Calculated properties

Compound; Symmetry; Case; expt.; Functional; Result
⅔ H + ⅓ CH3 on the C face of 3C-SiC(111) at −1% strain; -; -; -; PBEsol; grafting energy 0.296 eV per site
cubic intermetallic LaZn; No. 221; -0.5% biaxial strain in the (110) plane; -; PET-OMat-S (machine-learned potential); softest optical mode frequency at q = 0 (negative if unstable) 111.7 cm^-1
C15 LaNi2; Fd-3m; -; -; PBEsol; bulk modulus B 117 GPa
orthorhombic intermetallic EuPt2In; No. 36; -; -; PBE; enthalpy of formation -0.74 eV/atom
epsilon-Bi2O3; No. 56; -; -; r²SCAN+D4; magnetization M 0.00 μB per atom
orthorhombic K2NaScSb2 (potassium sodium scandium antimonide); No. 72; -; -; r2SCAN; "mass per unit volume 3.09 g cm⁻³; signed distance to the hull of all other phases (positive above) -53 meV/atom; cohesive energy per atom 2.82 eV/atom"
Sr2Pd2N; Pmmm; -; -; r2SCAN; magnetization M 0.03 μB per atom
chalcopyrite GaAlN2; -; -; -; PBEsol; bulk modulus B 195 GPa
triclinic O2 Si1; No. 1; -; O2 Si1 (amorphous, fused silica): band gap = 9.0 eV (298 K); PBE; "theoretical max. energy gap near E_F 5.706 eV; theoretical ε(lowest unoccupied) − ε(highest occupied) 5.706 eV"
orthorhombic AgAuO (silver gold oxide); No. 67; -; -; PBEsol; theoretical bandgap 0.39 eV
rhombohedral SrRuZnH6 (strontium ruthenium zinc hydride); No. 160; -; -; r2SCAN; "mass per unit volume 4.44 g cm⁻³; signed distance to the hull of all other phases (positive above) 49 meV/atom; cohesive energy per atom 2.95 eV/atom"
RuO2; P42/mnm; no spin; RuO2 (P42/mnm): density = 7.05 g/cm³, cohesive energy = 5.02 eV per atom (heats of formation); r2SCAN; "mass per unit volume 7.09 g cm⁻³; cohesive energy per atom 5.18 eV/atom; D(E_F) 0.488 per eV per atom"
hexagonal K4SrHg4C24 (potassium strontium mercury carbide); No. 191; -; -; PBEsol; magnetization M 0.00 μB per atom
CuC4N3; Pmn21; -; -; r²SCAN+D4; enthalpy of formation 0.47 eV/atom
zinc-blende BeSe; -; -; band gap = 4.3 eV (adamantine, 300 K); HSE06@PBE; theoretical bandgap 3.44 eV
tetragonal intermetallic Ti2Rh; No. 139; -; -; r2SCAN; "hyperbolic window width ΔE 0.00 eV; chroma in the L*a*b* color space 8; L* colour parameter 84; a* (+ red, − green) -4; b* value 7; plasma energy (minimum over polarisation directions) 3.24 eV"
cubic intermetallic CrCo4Al3; No. 229; -; -; PBE; "mass per unit volume 6.60 g cm⁻³; signed distance to the hull of all other phases (positive above) 56 meV/atom; cohesive energy per atom 4.70 eV/atom; D(E_F) 0.88 per eV per atom"
HfWTi2O8; Imm2; -2.4% uniaxial strain along [010]; -; r2SCAN; cell volume per atom 11.1 A^3/atom
monoclinic KLa2TaO6 (potassium lanthanum tantalum oxide); No. 14; -; -; PBE; "mass per unit volume 6.02 g cm⁻³; signed distance to the hull of all other phases (positive above) 22 meV/atom; cohesive energy per atom 6.64 eV/atom"
cubic intermetallic Ta6AuGa; No. 200; -; -; PBEsol; enthalpy of formation -0.09 eV/atom
monoclinic Bi1 Sb3 Se2 Te4; No. 6; 2D form, 1 layer; -; PBE+D3(BJ); energy of cleavage 0.44 J/m2
tetragonal CdZnS2 (cadmium zinc sulfide); No. 115; at 1 GPa; -; PBEsol; "softest optical mode frequency at q = 0 (negative if unstable) 60.11 cm^-1; isotropic average of the lattice thermal conductivity tensor at room temperature 13.93 W/m-K; phonon thermal conductivity perpendicular to the c-axis at room temperature 14.37 W/m-K; lattice thermal conductivity in the c direction at room temperature 13.06 W/m-K; average lattice thermal conductivity of the isotopically pure crystal at room temperature 14.87 W/m-K"
tetragonal TiTe (titanium telluride); No. 129; -; -; r2SCAN; enthalpy of formation -0.77 eV/atom
RbCoF4; P21/c; -; -; r²SCAN+U; "maximum local magnetic moment 3.09 Bohr magnetons; spontaneous magnetization 0.00 T; energy gain of the FM state over the most stable alternative spin configuration -77 meV per magnetic atom"
hexagonal Rb3 S2 Se1; No. 189; -; -; an independent-particle absorption spectrum (r²SCAN+rVV10, shifted to HSE06's gap); "high-frequency dielectric constant ε_∞ in the independent-particle approximation 3.32; static birefringence Δn (IPA) 0.259; index of refraction n(λ → ∞) at the independent-particle level 1.82; theoretical optical absorption edge minus bandgap 1.44 eV"
orthorhombic K2O2 (potassium oxide); No. 64; -; density = 2.4 g/cm³; r²SCAN+rVV10; "mass per unit volume 2.48 g cm⁻³; signed distance to the hull of all other phases (positive above) -99 meV/atom; cohesive energy per atom 3.11 eV/atom"
tetragonal C1 Cd2 N1 Ni6; No. 123; -; -; r2SCAN; magnetization M 0.00 μB per atom
rhombohedral intermetallic NaSn2Bi2; No. 166; -; -; PBEsol with the coupling to phonons; Sommerfeld coefficient 10.12 mJ/(mol K²)
hexagonal NiTe; -; -; -; r2SCAN; average Fermi velocity 5.121 10⁵ m/s
tetragonal RbKF2 (rubidium potassium fluoride); No. 123; -; -; PBEsol; "G_VRH 16.03 GPa; Young's modulus (Voigt–Reuss–Hill average) 41.06 GPa; ω_max(Γ) of the simulation cell 206.4 cm^-1; formation energy referenced to the Fm-3m phases of KF and RbF 12.36 meV/atom; VRH Poisson's ratio 0.281; longitudinal wave speed c_L in a polycrystal 3.988 km/s"
trigonal Na3 O4 Sb1 Y2; No. 164; -; -; r2SCAN; magnetization M 0.00 μB per atom
CoO; P42/mnm; -; -; r²SCAN+U; theoretical bandgap 1.29 eV